First-principles data

Within r²SCAN, Fe$_4$Al$_3$Ge [No. 123] is found to have a M$_{tot}$ per f.u. of 0.00 μ_B.

Within HSE06, HgPdO$_2$ [No. 12] is found to have a M$_{tot}$ per f.u. of 0.00 μ_B.

Ti2CoNiRh2Al2 [P-4m2] was studied in r²SCAN, where its M$_{tot}$ per f.u. equals 0.00 μ_B.

InSnO$_2$ [No. 107] was studied in r²SCAN, where its M$_{tot}$ per f.u. equals 0.00 μ_B.

Zn2Ti3O8 [P21] was studied in r²SCAN, where its M$_{tot}$ per f.u. equals 0.00 μ_B.

Within r²SCAN, Li$_3$Ni$_4$CoO$_8$ [No. 12] (remark: the magnetic order is undecided) is found to have a M$_{tot}$ per f.u. of 2.00 μ_B.

MgCo$_6$AsP$_3$ [No. 187] was studied in r²SCAN, where its M$_{tot}$ per f.u. equals 0.00 μ_B.

Within r²SCAN, SrTl$_2$Bi [No. 99] is found to have a M$_{tot}$ per f.u. of 0.00 μ_B.

Sr2IrNbO6 [P21/m, #11] was studied in r²SCAN, where its M$_{tot}$ per f.u. equals 0.00 μ_B.

Sr$_2$NpTiO$_6$ [No. 12] was studied in r²SCAN, where its M$_{tot}$ per f.u. equals 0.00 μ_B.

Within r²SCAN, BeMnF$_4$ [No. 88] is found to have a M$_{tot}$ per f.u. of 0.00 μ_B.

Ca2MnPt3Si4 [P-4m2] was studied in r²SCAN, where its M$_{tot}$ per f.u. equals 0.00 μ_B.

B20 manganese monosilicide was studied in PBEsol, where its M$_{tot}$ per f.u. equals 0.90 μ_B.

Within r²SCAN, zinc tetrafluoroberyllate (ZnBeF$_4$) [No. 88] is found to have a M$_{tot}$ per f.u. of 0.00 μ_B.

Within HSE06, TiVO$_4$ [No. 19] is found to have a M$_{tot}$ per f.u. of 1.00 μ_B.

Within WC, RuCo$_2$ [No. 164] (remark: not the ground state) is found to have a M$_{tot}$ per f.u. of 2.59 μ_B.

CuZn$_2$WO$_6$ [No. 1] was studied in r²SCAN, where its M$_{tot}$ per f.u. equals 0.00 μ_B.

Within r²SCAN, Ge$_4$O$_7$F [No. 44] is found to have a M$_{tot}$ per f.u. of 0.00 μ_B.

Within PBEsol, La$_2$ScFeO$_6$ [No. 6] (remark: another spin order may be lower) is found to have a M$_{tot}$ per f.u. of 4.25 μ_B.

Within r²SCAN, LaCuMnSe$_3$ [No. 11] is found to have a M$_{tot}$ per f.u. of 0.00 μ_B.

Within r²SCAN, Lu$_3$YSn$_2$C$_2$ [No. 156] is found to have a M$_{tot}$ per f.u. of 0.00 μ_B.

NbAgCo4 [F-43m] was studied in PBEsol+SOC (remark: doubtful), where its M$_{tot}$ per f.u. equals 2.83 μ_B.

Cr$_2$RuRh [No. 8] was studied in r²SCAN, where its M$_{tot}$ per f.u. equals 0.17 μ_B.

LiNiPdSb [No. 129] was studied in r²SCAN, where its M$_{tot}$ per f.u. equals 0.00 μ_B.

Within optPBE-vdW, RaCrS$_2$ [No. 129] (remark: other calculations of this phase find no net moment) is found to have a M$_{tot}$ per f.u. of 3.99 μ_B.

Ba$_3$CaGeN$_4$ [No. 198] was studied in r²SCAN, where its M$_{tot}$ per f.u. equals 0.00 μ_B.

bismuth nickel manganese oxide (Bi$_2$NiMnO$_6$) [No. 15] was studied in r2SCAN+U, where its M$_{tot}$ per f.u. equals 5.0 μ_B.

Within r²SCAN, Y7Th2C3N3F6 [P3m1] is found to have a M$_{tot}$ per f.u. of 0.00 μ_B.

Within PBEsol+SOC, VIr4Co3 [I4/mmm] (remark: another spin order may be lower) is found to have a M$_{tot}$ per f.u. of 2.91 μ_B.

Within PBEsol, V$_2$OH$_2$F$_2$ [No. 15] (remark: another spin order may be lower) is found to have a M$_{tot}$ per f.u. of 4.00 μ_B.

MnCoNi$_6$ [No. 12] was studied in PBEsol (remark: another spin order may be lower), where its M$_{tot}$ per f.u. equals 8.65 μ_B.

SrGa$_3$ [No. 63] was studied in r2SCAN+rVV10, where its M$_{tot}$ per f.u. equals 0.00 μ_B.